Calculated properties

Crystal	Symmetry	Case	Method	Result
orthorhombic VO₂	Pca2₁	u: 7.5, double counting: following, kelvin: 600	PBEsol+DMFT at 600 K with U = 7.5 eV	magnetic-ion character at the poorer band edge in DMFT, set to 0 if gapless or if a wide band determines the gap 0.0 %
A15 Ti₃Sb	-	double counting: fixed, kelvin: 600	PBEsol+DMFT at 600 K with a fixed double counting	magnetic-ion character at the poorer band edge in DMFT, set to 0 if gapless or if a wide band determines the gap 0.0 %
monoclinic Mn₂PbO₃	C2/c	double counting: following, kelvin: 600	PBEsol+DMFT at 600 K	magnetic-ion character at the poorer band edge in DMFT, set to 0 if gapless or if a wide band determines the gap 5 %; mean long-time local moment on manganese in dynamical mean-field theory 4.8 Bohr magnetons
Fe4HgSb12	Im-3	double counting: fixed, kelvin: 600	PBEsol+DMFT at 600 K with a fixed double counting	magnetic-ion character at the poorer band edge in DMFT, set to 0 if gapless or if a wide band determines the gap 0.0 %
monoclinic CrKCl₃	P2/m	double counting: following, kelvin: 600	PBEsol+DMFT at 600 K	magnetic-ion character at the poorer band edge in DMFT, set to 0 if gapless or if a wide band determines the gap 71 %; mean long-time local moment on chromium in dynamical mean-field theory 4.0 Bohr magnetons
hexagonal Be₂Mn₃W₃B	P6̄2m	double counting: fixed, kelvin: 600	PBEsol+DMFT at 600 K with a fixed double counting	magnetic-ion character at the poorer band edge in DMFT, set to 0 if gapless or if a wide band determines the gap 0.0 %; mean long-time local moment on manganese in dynamical mean-field theory 0.1 Bohr magnetons
hexagonal NiCoGe	P6₃/mmc	double counting: fixed, kelvin: 600	PBEsol+DMFT at 600 K with a fixed double counting	magnetic-ion character at the poorer band edge in DMFT, set to 0 if gapless or if a wide band determines the gap 0.0 %; mean long-time local moment on cobalt in dynamical mean-field theory 0.5 Bohr magnetons
tetragonal RhO₂	P4₂/mnm	double counting: following, kelvin: 600	PBEsol+DMFT at 600 K	magnetic-ion character at the poorer band edge in DMFT, set to 0 if gapless or if a wide band determines the gap 0.0 %
cubic Cu₆YO₈	Fm3̄m	double counting: following, kelvin: 600	PBEsol+DMFT at 600 K	magnetic-ion character at the poorer band edge in DMFT, set to 0 if gapless or if a wide band determines the gap 0.0 %
Na2CoS2	Ibam	double counting: fixed, kelvin: 600	PBEsol+DMFT at 600 K with a fixed double counting	magnetic-ion character at the poorer band edge in DMFT, set to 0 if gapless or if a wide band determines the gap 0.0 %
Cr2GaN	P63/mmc	kelvin: 600	PBEsol+DMFT at 600 K with no U on the anions	magnetic-ion character at the poorer band edge in DMFT, set to 0 if gapless or if a wide band determines the gap 0.0 %
tetragonal PtNiMn₂Sb₂	P4̄m2	double counting: fixed, kelvin: 600	PBEsol+DMFT at 600 K with a fixed double counting	magnetic-ion character at the poorer band edge in DMFT, set to 0 if gapless or if a wide band determines the gap 0.0 %
tetragonal TiNaSb	P4/nmm	double counting: fixed, kelvin: 600	PBEsol+DMFT at 600 K with a fixed double counting	magnetic-ion character at the poorer band edge in DMFT, set to 0 if gapless or if a wide band determines the gap 0.0 %
TiTaO4	Cmmm	u: 5.1, double counting: following, kelvin: 600	PBEsol+DMFT at 600 K with U = 5.1 eV	magnetic-ion character at the poorer band edge in DMFT, set to 0 if gapless or if a wide band determines the gap 0.0 %
rhombohedral CrGaO₃	R3̄	double counting: following, kelvin: 600	PBEsol+DMFT at 600 K	magnetic-ion character at the poorer band edge in DMFT, set to 0 if gapless or if a wide band determines the gap 81 %
monoclinic MnNaF₄	P2₁/c	double counting: following, kelvin: 600	PBEsol+DMFT at 600 K	magnetic-ion character at the poorer band edge in DMFT, set to 0 if gapless or if a wide band determines the gap 79 %
cubic NiLaO₃	Pm3̄m	j: 0.5, double counting: following, kelvin: 600	PBEsol+DMFT at 600 K with J = 0.5 eV	magnetic-ion character at the poorer band edge in DMFT, set to 0 if gapless or if a wide band determines the gap 0.0 %
trigonal CoTe₂	P3̄m1	double counting: fixed, kelvin: 600	PBEsol+DMFT at 600 K with a fixed double counting	magnetic-ion character at the poorer band edge in DMFT, set to 0 if gapless or if a wide band determines the gap 0.0 %
hexagonal V₂Cs₃Br₉	P6₃/mmc	u: 7.3, double counting: following, kelvin: 600	PBEsol+DMFT at 600 K with U = 7.3 eV	magnetic-ion character at the poorer band edge in DMFT, set to 0 if gapless or if a wide band determines the gap 77 %
trigonal Mn₂CaSrO₆	P312	double counting: following, kelvin: 600	PBEsol+DMFT at 600 K	magnetic-ion character at the poorer band edge in DMFT, set to 0 if gapless or if a wide band determines the gap 60 %
orthorhombic Ba₂GeTcO₆	Cmmm	double counting: following, kelvin: 600	PBEsol+DMFT at 600 K	magnetic-ion character at the poorer band edge in DMFT, set to 0 if gapless or if a wide band determines the gap 64 %
rhombohedral CoHfB₂O₆	R3̄	double counting: following, kelvin: 1200	PBEsol+DMFT at 1200 K	magnetic-ion character at the poorer band edge in DMFT, set to 0 if gapless or if a wide band determines the gap 5 %
tetragonal AlMnSi	P4/nmm	double counting: fixed, kelvin: 600	PBEsol+DMFT at 600 K with a fixed double counting	magnetic-ion character at the poorer band edge in DMFT, set to 0 if gapless or if a wide band determines the gap 0.0 %; mean long-time local moment on manganese in dynamical mean-field theory 0.1 Bohr magnetons
cubic ZnFe₃	Pm3̄m	double counting: fixed, kelvin: 600	PBEsol+DMFT at 600 K with a fixed double counting	magnetic-ion character at the poorer band edge in DMFT, set to 0 if gapless or if a wide band determines the gap 0.0 %
tetragonal Pd₄Ni₃H₂	I4̄m2	double counting: fixed, kelvin: 600	PBEsol+DMFT at 600 K with a fixed double counting	magnetic-ion character at the poorer band edge in DMFT, set to 0 if gapless or if a wide band determines the gap 0.0 %
CrAlMgO₄ spinel	Imma	-	PBEsol+DMFT at 600 K	magnetic-ion character at the poorer band edge in DMFT, set to 0 if gapless or if a wide band determines the gap 82 %; mean long-time local moment on chromium in dynamical mean-field theory 2.9 Bohr magnetons
tetragonal BiNi₉	I4/mmm	u: 7.4, double counting: fixed, kelvin: 600	PBEsol+DMFT at 600 K with U = 7.4 eV and a fixed double counting	magnetic-ion character at the poorer band edge in DMFT, set to 0 if gapless or if a wide band determines the gap 0.0 %
monoclinic CoMg₅O₆	C2/m	double counting: following, kelvin: 600	PBEsol+DMFT at 600 K	magnetic-ion character at the poorer band edge in DMFT, set to 0 if gapless or if a wide band determines the gap 84 %; mean long-time local moment on cobalt in dynamical mean-field theory 2.9 Bohr magnetons
cubic Mn₇SrO₁₂	Im3̄	-	PBEsol+DMFT at 600 K	magnetic-ion character at the poorer band edge in DMFT, set to 0 if gapless or if a wide band determines the gap 0.0 %; mean long-time local moment on manganese in dynamical mean-field theory 3.8 Bohr magnetons
tetragonal Fe₄B	P4/mbm	j: 0.4, double counting: fixed, kelvin: 600	PBEsol+DMFT at 600 K with J = 0.4 eV and a fixed double counting	magnetic-ion character at the poorer band edge in DMFT, set to 0 if gapless or if a wide band determines the gap 0.0 %
FeCoGaSi	F-43m	double counting: fixed, kelvin: 600	PBEsol+DMFT at 600 K with a fixed double counting	magnetic-ion character at the poorer band edge in DMFT, set to 0 if gapless or if a wide band determines the gap 0.0 %
triclinic NbCoBr₆	P1	j: 0.3, double counting: following, kelvin: 600	PBEsol+DMFT at 600 K with J = 0.3 eV	magnetic-ion character at the poorer band edge in DMFT, set to 0 if gapless or if a wide band determines the gap 6 %